DFT results

## Li2GeSe2 in P21/m
r2SCAN+rVV10 results
conventional cell volume: 232.3 Å³
number of atoms in the cell: 10

## β-tungsten monoboride
MS-B86bl results
volume of the unit cell (Z = 4): 82.80 Å³